We ran hybrid DFT (HSE06) on ZrGeO4 (zirconium germanate) (P4/nbm) (remark: doubtful) and found that its direction-averaged hole mass m_h (harmonic mean) is 2.069 mₑ.
We ran r²SCAN+SOC on Mg3HgS4 (R3m) and found that its direction-averaged hole mass m_h (harmonic mean) is 1.013 mₑ.
When LiCsGeF6 (P312) is calculated with DFT (r2SCAN) (remark: doubtful), the direction-averaged hole mass m_h (harmonic mean) is 3.519 mₑ.
We ran GFN1-xTB (tight binding) on WSSe (Pm) (remark: doubtful: it relaxed to a cell whose proportions differ from the given one's by over 8%) and found that its direction-averaged hole mass m_h (harmonic mean) is 0.716 mₑ.
When SnGa2ZnN4 (I-42m) is calculated with DFT (LDA), the direction-averaged hole mass m_h (harmonic mean) is 0.254 mₑ.
We ran DFT (LDA) on CaZnBr2 (R-3m) and found that its direction-averaged hole mass m_h (harmonic mean) is 1.428 mₑ.
We ran DFT-PBEsol on AlRbP (C2/m) (under uniaxial strain of +0.8% in the [010] direction) and found that its direction-averaged hole mass m_h (harmonic mean) is 0.457 mₑ, its strain energy is 0.275 meV/atom and its longitudinal stress in uniaxial tension (+) or compression (−) is 0.499 GPa.
When C8H18N2O4 (C2/m) is calculated with vdW-DF (remark: doubtful), the direction-averaged hole mass m_h (harmonic mean) is 4.292 mₑ.
We ran hybrid DFT (HSE06) on TaCrNi2O6 (R3) (remark: doubtful) and found that its direction-averaged hole mass m_h (harmonic mean) is 4.042 mₑ.
We ran hybrid DFT (HSE06) on Sn3ZnPb2S6 (C2/m) (remark: doubtful) and found that its direction-averaged hole mass m_h (harmonic mean) is 0.452 mₑ.
When IrSr2H5 (I4mm) is calculated with DFT-PBEsol, the direction-averaged hole mass m_h (harmonic mean) is 1.139 mₑ, the shear modulus (VRH average) is 29.29 GPa, the Hill-averaged Young's modulus is 72.62 GPa, the elastic constant C11 is 78.49 GPa and the elastic constant C12 is 33.90 GPa.
We ran DFT (LDA) on BiCu2SbS2F4 (Amm2) (remark: doubtful) and found that its direction-averaged hole mass m_h (harmonic mean) is 0.653 mₑ.
We ran r²SCAN+rVV10 on GeSn2Zn3O6 (P4mm) (at 1 GPa) (remark: doubtful) and found that its direction-averaged hole mass m_h (harmonic mean) is 0.911 mₑ.
We ran DFT-PBEsol on AlInGaBAs4 (Pm) (remark: doubtful: the gap is so narrow that the bands may be inverted) and found that its direction-averaged hole mass m_h (harmonic mean) is 0.092 mₑ.
When HfNa2SeO6 (R-3) is calculated with DFT (r2SCAN), the direction-averaged hole mass m_h (harmonic mean) is 2.767 mₑ.
We ran DFT (r2SCAN) on Sn2Ni2NbY (R3m) and found that its direction-averaged hole mass m_h (harmonic mean) is 0.783 mₑ.